Computed values

formula  space group  functional  remark  result
O₂Pd  P4₂/mnm  r2SCAN  -  real part of the dielectric function at 633 nm 7.4; absorptive part ε2 of the complex permittivity for 633 nm light 4.2
Ag₃ITe  R3  r2SCAN+rVV10  -  convex hull distance ΔE_hull 24 meV atom⁻¹; crystal binding energy relative to isolated atoms 2.82 eV per atom; crystal density 7.32 g/cm^3; energy of formation including the spin-orbit interaction -0.123 eV per atom
AgCo₃Ti₈  P4/mmm  r2SCAN  metallic, and in good metals electrons carry most of the heat  B/G 1.87; longitudinal sound velocity 6.11 km/s; transverse speed of sound 3.42 km/s; Debye sound velocity vD 3.80 km/s; Debye temperature θD 458 K; κ_min 1.2 W m-1 K-1
LaPd2GaGe  P4/nmm  r2SCAN  -  La 5d orbital occupancy per atom 2.0; EF-referenced center of mass of the occupied La 5d partial DOS -2.36 eV; La 4f orbital occupancy per atom 0.2; EF-referenced center of mass of the occupied La 4f partial DOS -1.89 eV; Pd 4d orbital occupancy per atom 9.2; EF-referenced center of mass of the occupied Pd 4d partial DOS -3.48 eV